DFT results

r2SCAN+U gives Sr₈Fe₂Ru₂O₁₃ in C2/m, #12 a mean atomic volume of 15 Å³/atom.

r²SCAN predicts that the (210) surface of Nb3Sb in Pm-3n has a surface formation energy of 2.2 J/m2.

r²SCAN gives GeSi in P-3m1, #164 a mean atomic volume of 21 Å³/atom.

r2SCAN+rVV10 with HSE06 band edges predicts that a film of LaSb(100) on Te(10-10) (remark: this method failed a lab check: a barrier's change between two metals on one substrate) has an electron barrier height of 0.43 eV and a hole barrier height of -0.01 eV.

r²SCAN predicts that HfTiMn₂Cu₈Ga₄ in I4/mmm, #139 has a density of 8.637 g/cm3, a mean NN distance of 2.572 Å, a length of lattice vector a of 6.000 Å, a lattice constant c of 12.00 Å, an average distance from Ti to its 14 nearest neighbors of 2.766 Å and an average distance from Hf to its 14 nearest neighbors of 2.806 Å.

rev-vdW-DF2 gives tungsten ditelluride in P-6m2, #187 ((0001) biaxial strain, ε∥ = -1.5%, ε⊥ = 0) an electron effective mass of 0.42 m0.

r2SCAN+rVV10 predicts that Hg₃SbBr₂Cl in Pm, #6 has an enthalpy of formation of -0.4 eV per atom.

PBEsol+DMFT at 600 K with a fixed double counting predicts that ZrTi₂Ga₄ in I4/mmm, #139 has a magnetic-ion contribution to the states at the poorer edge of the DMFT gap (0 if there is no gap or a wide band sets it) of 0.00 %.

r²SCAN gives Nb₆WIn in Pm-3, #200 a lightness (L*) of 83, an a* (CIELAB colour) of -1, a CIE b* of 3 and a chroma in the CIE L*a*b* colour space of 3.

r²SCAN gives Sc₂Ni₃Zn₄ in Fmmm, #69 a worst-axis resistivity scaling figure of merit ρ0 × λ of 29.4 ×10⁻¹⁶ Ω m².

r²SCAN predicts that Y₂ScZnC in P4/mmm, #123 has an average Bader volume of Y of 17.6 Å^3, an average Bader volume of Sc of 13.5 Å^3, an average Bader volume of Zn of 39.5 Å^3 and an average Bader volume of C of 19.4 Å^3.

r2SCAN+U shifted to the HSE06 gap gives vanadium(III) oxyfluoride in P2₁, #4 a calculated energy difference ΔE (absorption onset minus band gap) of 0.08 eV, a direct absorption edge (α = 10 μm⁻¹) of 2.50 eV, a direct optical absorption coefficient α at λ = 589 nm of 0.00 per μm and an ideal solar cell efficiency for a 0.5 μm thick absorber with direct absorption only of 15.1 %.